Crystal; Space group; Functional; Reflectance at 450 nm [%]; Reflectance at 550 nm [%]; Reflectance at 633 nm [%]; Reflectance at 650 nm [%]
YAgSi; P-62m; r²SCAN; 48; 47; 46; 47